Calculations on HgIn2NpCl6 (R3) with r²SCAN+rVV10 yield a hole effective mass in the ab plane of 6.4 m_e and a c-axis hole mass m_h,c of 1.3 m_e.
Calculations on CaTa2O6 (calcium metatantalate) (Pnma) with DFT-r2SCAN yield a b-axis hole mass m_h,b of 3.5 m_e, a m_h* along a of 10 m_e and a c-axis hole mass m_h,c of 12 m_e.
Calculations on ScTiSbO6 (P-31c) with DFT-r2SCAN yield a hole effective mass in the ab plane of 8.3 m_e and a c-axis hole mass m_h,c of 1.6 m_e.
Calculations on LiRaGaF6 (P312) with DFT-r2SCAN yield a hole effective mass in the ab plane of 4.4 m_e and a c-axis hole mass m_h,c of 3.9 m_e.
With r²SCAN+rVV10, we obtain for C4H10Cl4HfSe2 (P21) a b-axis hole mass m_h,b of 1.2 m_e and a m_h* along a of 3.0 m_e.
With r²SCAN+rVV10, we obtain for Rb2HgSnBr6 (R-3) a hole effective mass in the ab plane of 0.56 m_e and a c-axis hole mass m_h,c of 0.57 m_e.
Calculations on Rb2Se3 (Cmc21) with r²SCAN+rVV10 yield a c-axis hole mass m_h,c of 1.6 m_e, a m_h* along a of 2.0 m_e and a b-axis hole mass m_h,b of 9.1 m_e.
Calculations on Ba3V2S8 (R-3m) with r²SCAN+rVV10 yield a hole effective mass in the ab plane of 0.50 m_e and a c-axis hole mass m_h,c of 19 m_e.
Calculations on Ag2CdP2S6 (C2/c) with r²SCAN+rVV10 yield a b-axis hole mass m_h,b of 0.97 m_e, a hole effective mass at 2° from the a axis of 1.6 m_e and an effective hole mass along a direction tilted 2° from the normal to the a–b plane of 4.5 m_e.
With r²SCAN+rVV10, we obtain for C6H6N4O4 (Cc) an effective mass of holes at 3° to the bc-plane normal of 5.4 m_e, a b-axis hole mass m_h,b of 6.4 m_e and a hole effective mass m_h* at 3° from [001] of 9.8 m_e.
With r²SCAN+U, we obtain for Cu2NiTeO6 (I212121) a c-axis hole mass m_h,c of 5.1 m_e, a b-axis hole mass m_h,b of 10 m_e and a m_h* along a of 12 m_e.
Calculations on Co(ClO4)2 (cobalt(II) perchlorate) (R-3) with r²SCAN+rVV10 yield a hole effective mass in the ab plane of 7.4 m_e.
Calculations on Pr5C2Cl9 (P-1) with DFT-r2SCAN yield a hole effective mass m_h* at 6° from [001] of 2.9 m_e, an effective mass of holes at 6° to the bc-plane normal of 22 m_e and an effective hole mass along a direction 11 degrees from the crystallographic b axis of 38 m_e.
Calculations on Ag6Si2O7 (silver pyrosilicate) (P21) with DFT-r2SCAN yield a m_h* along a of 2.4 m_e, a b-axis hole mass m_h,b of 4.5 m_e and a hole effective mass perpendicular to the ab plane of 11 m_e.
With DFT-r2SCAN, we obtain for Rb2NpNb3O12 (R-3m) a hole effective mass in the ab plane of 4.0 m_e and a c-axis hole mass m_h,c of 1.9 m_e.
Calculations on CsHgGa2Br8 (R-3) with r²SCAN+rVV10 yield a hole effective mass in the ab plane of 4.8 m_e.